formula; space group; functional; remark; B/G ratio; speed of longitudinal sound waves [km/s]; transverse speed of sound [km/s]; average sound velocity [km/s]; Debye temperature T_D [K]; minimum lattice thermal conductivity κ_min [W/mK]
SrTe₂ (strontium telluride); Pnma; r2SCAN+rVV10; -; 1.60; 3.58; 2.09; 2.32; 215; 0.42
intermetallic CaNiCuGa₂; I-4m2; r²SCAN; metallic, and in good metals electrons carry most of the heat; 3.93; 4.31; 1.88; 2.12; 245; 0.67
intermetallic ScMg₅Pt₆; Cmmm; r²SCAN; metallic, and in good metals electrons carry most of the heat; 2.11; 4.40; 2.37; 2.65; 314; 0.81
intermetallic La₂ScNi₉; R-3m; r²SCAN; metallic, and in good metals electrons carry most of the heat; 2.82; 4.86; 2.38; 2.68; 328; 0.91